Simulation summary

Compound  Symmetry  Case  expt.  Method  Remark  Result
Li6ReO6  P-1  -  -  r2SCAN meta-GGA  -  mean Bader atomic volume of lithium 3.0 Å3; mean Bader atomic volume of rhenium 9.3 Å3; mean Bader atomic volume of oxygen 15.5 Å3
C17H14O6S  P-1  -  -  r2SCAN+rVV10  -  mean Bader atomic volume of carbon 10.0 Å3; mean Bader atomic volume of hydrogen 6.2 Å3; mean Bader atomic volume of oxygen 16.3 Å3; mean Bader atomic volume of sulfur 5.7 Å3
Bi2WO6  Pca21  -  density 9.5 g/cm³  r2SCANh  -  calculated lowest direct bandgap 3.33 eV; calculated band gap in the presence of spin-orbit coupling 3.30 eV; theoretical density 9.32 g cm⁻³; energy relative to the most stable decomposition products -45 meV/atom
PbPtNpO6  P-31c  -  -  r2SCAN shifted to the HSE06 gap  -  lowest photon energy with direct absorption coefficient α_dir ≥ 1 μm⁻¹ 2.88 eV; calculated optical absorption onset relative to Eg 0.17 eV; lowest photon energy with direct absorption coefficient α_dir ≥ 10 μm⁻¹ 3.12 eV; 589 nm absorption coefficient due to k-conserving transitions 0.00 per μm; ideal PCE at 0.5 μm absorber thickness (direct transitions only) 5.8 %
a-La₀.₆Si₀.₄O₁.₇ in contact with GaN  -  -  -  r2SCAN with hybrid band edges  a learned potential made the glass  valence band offset (barrier for holes) 0.787 eV
trigonal GaCu₄Pd₇  #164  -  -  r2SCAN meta-GGA  -  mean net atomic charge of Pd from Bader analysis -0.24 e; mean net atomic charge of Cu from Bader analysis 0.25 e; mean net atomic charge of Ga from Bader analysis 0.71 e
(10-11) rhombohedral AlGaAg₂Y₄ surface  #166  half a plane of Al termination above Y  -  r2SCAN meta-GGA  -  work function Φ 3.38 eV
Cr3Si-type PtMo₃  -  600 K  -  r2SCAN meta-GGA  -  frequency at which the normalised accumulated lattice thermal conductivity reaches 50% 75 cm⁻¹; frequency at which the normalised accumulated lattice thermal conductivity reaches 90% 193 cm⁻¹
cubic SnK₈Sb₄  #227  -  -  r2SCAN+rVV10  -  number of electrons in occupied 3p states per K atom 6.0; potassium 3p band centre (filled states only, valence band top at zero) -14.52 eV; number of electrons in occupied 5s states per Sn atom 1.4; tin 5s band centre (filled states only, valence band top at zero) -7.11 eV; number of electrons in occupied 5p states per Sn atom 2.5; number of electrons in occupied 5s states per Sb atom 1.7
P63/mmc Ti(0001) on Pm-3m Ca3BiN(110)  -  -  -  r2SCAN+rVV10  -  shortest interatomic distance across the interface 1.86 angstrom; interfacial dipole energy 3.18 eV
tetragonal Ti₂Ba₁₄Cs₂O₁₇  #129  -  -  r2SCAN+rVV10  -  theoretical density 4.67 g cm⁻³; energy relative to the most stable decomposition products 31 meV/atom; cohesive energy 5.37 eV/atom; DOS at EF 0.16 per eV per atom
orthorhombic HgCu₂GeS₂Te₂  #42  -  -  HSE06 hybrid DFT  -  cell volume per atom 24.4 Å3/atom